First-principles data

According to r2SCAN, Hf3ZrBi2P2 (P3m1) has a distance to the convex hull of 0.0 meV atom⁻¹, a cohesive energy of 5.48 eV/atom, a N(E_F) of 0.24 per eV per atom, a bare linear specific-heat coefficient γ_b of 4.48 mJ/(mol K²), a volumetric mass density of 10.71 g/cm3 and a SOC-corrected formation energy of -0.958 eV/atom. At the r2SCAN+rVV10 level, BiPtTe (P3m1) shows a distance to the convex hull of 12 meV atom⁻¹, a cohesive energy of 4.08 eV/atom, a N(E_F) of 0.46 per eV per atom, a bare linear specific-heat coefficient γ_b of 3.24 mJ/(mol K²), a volumetric mass density of 11.4 g/cm3 and a SOC-corrected formation energy of -0.318 eV/atom. Measurements on BiPtTe (maslovite, Pa-3) find a density of 11.81 g/cm³. At the r2SCAN level, Ba2LaRuO6 (R-3) shows a constant-volume heat capacity at 50 K of 58 J/(mol K), a constant-volume heat capacity at 100 K of 116 J/(mol K), a constant-volume heat capacity at 200 K of 180 J/(mol K), a constant-volume heat capacity at 298 K of 210 J/(mol K), a constant-volume heat capacity at 600 K of 238 J/(mol K) and a constant-volume heat capacity at 1000 K of 245 J/(mol K). At the r2SCAN level, Cu5Al (Amm2, no. 38) shows a distance to the convex hull of 37 meV atom⁻¹, a cohesive energy of 3.94 eV/atom, a N(E_F) of 0.26 per eV per atom, a bare linear specific-heat coefficient γ_b of 3.60 mJ/(mol K²) and a volumetric mass density of 8.01 g/cm3. At the PBEsol+DMFT level, Zr2Sc2Co3Ga (P4/mmm, no. 123) (periodic 4/4 multilayer) shows an electronic specific-heat coefficient γ of 21.888 mJ/(mol K²). At the PBEsol+DMFT level, NiCo2 (Fd-3m, no. 227) shows an electronic specific-heat coefficient γ of 92.58 mJ/(mol K²). At the r2SCAN level, Mg5Rh2Ag (Pbam, no. 55) shows a distance to the convex hull of 73 meV atom⁻¹, a cohesive energy of 3.09 eV/atom, a N(E_F) of 0.49 per eV per atom, a bare linear specific-heat coefficient γ_b of 9.28 mJ/(mol K²) and a volumetric mass density of 5.38 g/cm3. According to PBEsol+DMFT, MgHfNbC (P2/m, no. 10) has an electronic specific-heat coefficient γ of 6.940 mJ/(mol K²). At the harmonic phonons in HSE06 (as a correction to r2SCAN's, with PBEsol+U's Born charges) level, Sr3IrO6 (P2_1/c, no. 14) shows a vibrational entropy at 298 K (HSE06) of 245 J/(mol K), a harmonic vibrational specific heat C_v at T = 298 K calculated with HSE06 of 203 J/(mol K), an upper-to-lower edge frequency ratio of the lowest phonon band gap (HSE06, 1 if no gap) of 1.06, a maximum HSE06 phonon frequency at Γ (no NAC) of 756 cm-1, a largest imaginary phonon frequency (HSE06, given as negative, 0 if none) of 0 cm-1 and a lowest HSE06 optical phonon frequency at Γ (negative if imaginary) of 72 cm-1. According to r2SCAN+rVV10, ZrSe3 (P2_1/m, no. 11) has a vibrational contribution to the entropy at 50 K of 17.6 J/(mol K), a vibrational contribution to the entropy at 100 K of 52.0 J/(mol K), a vibrational contribution to the entropy at 200 K of 106.8 J/(mol K), a vibrational contribution to the entropy at 298 K of 143.6 J/(mol K), a vibrational contribution to the entropy at 600 K of 211.2 J/(mol K) and a vibrational contribution to the entropy at 1000 K of 261.6 J/(mol K). According to PET-OMAD-S (machine-learned potential), zinc-blende BP (F-43m) has a directionally averaged linear coefficient of thermal expansion (CTE) at 300 K of 2.850 ppm/°C, a macroscopic Grüneisen parameter at 300 K of 0.628, an isobaric heat capacity at 300 K of 30.26 J/(mol K) and a S_298.15 of 21.38 J/(mol K). In experiments on it, the linear thermal expansion coefficient is 3.65 10⁻⁶/K (zincblende), the heat capacity is 29.6 J/(mol K) (300 K) and the standard entropy is 26.8 J/(mol K) (zincblende, 298.15 K). At the r2SCAN+rVV10 level, melt-quenched amorphous zirconium hafnium niobium yttrium oxide (Hf/(Zr+Hf+Nb+Y) = 0.26, Nb/(Zr+Hf+Nb+Y) = 0.23, Y/(Zr+Hf+Nb+Y) = 0.15) (remark: a learned potential made the glass) shows a vibrational entropy (300 K) of 2.32 k_B per atom and a ZPVE of 68.4 meV atom⁻¹.